First-principles data

Within SOGGA11, TaAs (I41md) (+0.5% uniaxial strain along [001]) is found to have a volume of 18 Å³/atom.
Within CHGNet 0.3.0 (machine-learned potential), NbVF₆ (I4/mmm, no. 139) is found to have a volume of 17 Å³/atom.
Within SevenNet-0 (machine-learned potential), AgInGa₄Te₄Se₄ (P4̄2m, no. 111) is found to have a volume of 30 Å³/atom.
Within WC, TaNbCo₈Cu₂ (P4̄m2, no. 115) (1 + 1 superlattice) is found to have a volume of 12 Å³/atom.